DFT (r2SCAN) predicts that Sc3MgO (Cm) has a (ρλ)_max (worst transport axis) of 53.8 ×10⁻¹⁶ Ω m² and a degree of transport spin polarisation of 19 %.
DFT (r2SCAN) gives LaInAl (Pnma) a (ρλ)_max (worst transport axis) of 30.8 ×10⁻¹⁶ Ω m² and a degree of transport spin polarisation of 12 %.
DFT (r2SCAN) predicts that ScMnC (C2/m) has a (ρλ)_max (worst transport axis) of 64.4 ×10⁻¹⁶ Ω m².
DFT (r2SCAN) predicts that MgGa<sub>4</sub> (I4/mmm) has a (ρλ)_max (worst transport axis) of 20.7 ×10⁻¹⁶ Ω m².
DFT (r2SCAN) predicts that Ba<sub>6</sub>Ag<sub>2</sub>AuO (P2<sub>1</sub>/c) has a (ρλ)_max (worst transport axis) of 60.6 ×10⁻¹⁶ Ω m².
r2SCAN+rVV10 predicts that PtSbS<sub>4</sub> (C2/m) has a (ρλ)_max (worst transport axis) of 54.9 ×10⁻¹⁶ Ω m².
DFT (r2SCAN) gives Mg<sub>5</sub>PdIn<sub>2</sub> (I4/mmm) a (ρλ)_max (worst transport axis) of 11.6 ×10⁻¹⁶ Ω m².
DFT (r2SCAN) gives Nb<sub>5</sub>Rh<sub>6</sub>Cu (Immm) a (ρλ)_max (worst transport axis) of 26.7 ×10⁻¹⁶ Ω m².
DFT (r2SCAN) gives Mg17PdZn11 (Cm) a (ρλ)_max (worst transport axis) of 19.6 ×10⁻¹⁶ Ω m².
DFT (r2SCAN) gives Mo2FeCo3 (P63/mmc) a (ρλ)_max (worst transport axis) of 12.8 ×10⁻¹⁶ Ω m² and a degree of transport spin polarisation of 28 %.
DFT (r2SCAN) predicts that SrCa<sub>5</sub> (Amm2) has a (ρλ)_max (worst transport axis) of 98.9 ×10⁻¹⁶ Ω m² and a degree of transport spin polarisation of -48 %.
DFT (r2SCAN) gives Mg<sub>2</sub>HfFe<sub>9</sub> (R-3m) a (ρλ)_max (worst transport axis) of 16.8 ×10⁻¹⁶ Ω m² and a degree of transport spin polarisation of 64 %.
DFT (r2SCAN) gives CaLaSi<sub>2</sub> (Pmc2<sub>1</sub>) a (ρλ)_max (worst transport axis) of 51.5 ×10⁻¹⁶ Ω m² and a degree of transport spin polarisation of 28 %.
DFT (r2SCAN) gives La<sub>2</sub>Ni<sub>5</sub>Cu<sub>5</sub> (Pmmm) a (ρλ)_max (worst transport axis) of 19.3 ×10⁻¹⁶ Ω m².
DFT (r2SCAN) gives Ca2RhIrZn (Imm2) a (ρλ)_max (worst transport axis) of 36.1 ×10⁻¹⁶ Ω m² and a degree of transport spin polarisation of -4 %.
DFT (r2SCAN) gives TbPdGa<sub>2</sub> (Cmcm) a (ρλ)_max (worst transport axis) of 16.9 ×10⁻¹⁶ Ω m².